DFT results

Ni₂YZn (space group #194) was studied in r²SCAN, where its volume equals 16.2 Å³ per atom. Within r²SCAN, AlMgZn (space group #74) is found to have a width of hyperbolic range of 0.00 eV and a mean interband ε2 from 800 to 2500 nm of 77. Within r2SCAN+rVV10, NpRb₃Sn₂Te₆ (space group #12) is found to have a states at the Fermi level per eV per atom of its element (Np 6d) of 0.16, a states at the Fermi level per eV per atom of its element (Np 5f) of 0.58, a states at the Fermi level per eV per atom of its element (Sn 5s) of 0.42, a states at the Fermi level per eV per atom of its element (Sn 5p) of 0.025, a states at the Fermi level per eV per atom of its element (Te 5s) of 0.004 and a states at the Fermi level per eV per atom of its element (Te 5p) of 0.39. Co₂PdSi₂ (space group #127) (ε_biax = +1.2% in the (100) plane) was studied in MACE-MPA-0 (machine-learned potential), where its energy relative to the unstrained cell equals 2.709 meV/atom and its mean in-plane stress, positive in tension equals 3.061 GPa. Within r²SCAN, In₂Mg₅Sc (space group #38) is found to have a wavelength (dip in reflectance) of 510 nm and a reflectance (dip in reflectance) of 61 %. NbS2 (space group R-3m) (at 0.5 GPa) was studied in DFT-LDA, where its lowest optical phonon at the zone centre (negative if imaginary) equals 236.0 cm⁻¹. Within r²SCAN, Mo₂Ta₃ (space group #139) is found to have a unscreened plasma energy of free electrons of 7.05 eV, a least unscreened plasma energy over polarisations of 6.12 eV, a lowest plasmon of 14.62 eV, a sunlight absorbed by an opaque piece of 36 %, a daylight through a 10 nm film of 19 % and a width of hyperbolic range of 0.00 eV. Cl₆HRe (space group #2) was studied in r2SCAN+rVV10, where its nearest neighbours (H–Cl) equals 1.56 Å and its nearest neighbours (Re–Cl) equals 2.28 Å.